Calculated properties

When Tl2HgS2 in P-1, triclinic is calculated with r2SCAN+rVV10, the K0 is 24 GPa.
When Cu2HgSiTe3Se in Cm, monoclinic is calculated with r2SCAN+rVV10, the K0 is 59 GPa.
When Hf2Cu2PbSiAs2 in P-4m2, tetragonal (with the lattice vectors of Hf2Cu2GeSiAs2) is calculated with PBEsol, the K0 is 174 GPa.
When V3Mn6ZnCd2 in Cmmm is calculated with PBEsol (remark: doubtful), the K0 is 149 GPa.
When LaYPS in R3m, rhombohedral is calculated with r2SCAN, the K0 is 85 GPa.
We ran r2SCAN on Ba2PdCuAl6 in R-3m, rhombohedral and found that its K0 is 63 GPa.
We ran r2SCAN on Sc5Co4Ni in P4/mmm, tetragonal and found that its K0 is 103 GPa.
We ran r2SCAN on ordered Mg0.5Zn0.5O in Pna21, orthorhombic and found that its K0 is 137 GPa.